DFT results

Within r²SCAN, Co4GeB (space group Pnma) (remark: the magnetic order is undecided) is found to have a magnetic moment per formula unit of 0.00 μB.

Within r²SCAN, monoclinic Li2Fe3SbO8 (space group Cc) is found to have a magnetic moment per formula unit of 0.00 μB.

Within r²SCAN+rVV10, trigonal HgBiAs (space group P3m1) is found to have a magnetic moment per formula unit of 0.00 μB.

orthorhombic Cd4OS3 (space group Pmn2_1) was studied in r²SCAN, where its magnetic moment per formula unit equals 0.00 μB.

Within rev-vdW-DF2, hexagonal MnNbSe4 (space group P-6m2) (remark: another spin order may be lower) is found to have a magnetic moment per formula unit of 2.22 μB.

Within HSE06, Cs2GeI3Cl3 (space group R3m) is found to have a magnetic moment per formula unit of 0.00 μB.

Ba6Sc2Al4O15 (space group P2/c) was studied in r²SCAN, where its magnetic moment per formula unit equals 0.00 μB.

hexagonal WMo2C3 (space group P-6m2) was studied in r²SCAN, where its magnetic moment per formula unit equals 0.00 μB.

Within SCAN, Co2PtNi9 (space group P4/mmm) (remark: another spin order may be lower) is found to have a magnetic moment per formula unit of 10.90 μB.

rhombohedral LaAuO (space group R-3m) was studied in optB86b-vdW, where its magnetic moment per formula unit equals 0.00 μB.

trigonal Mg3W4(OH)S8Cl5 (space group P3) was studied in r²SCAN, where its magnetic moment per formula unit equals 0.00 μB.

Within r²SCAN, C15 YCo2 is found to have a magnetic moment per formula unit of 2.00 μB.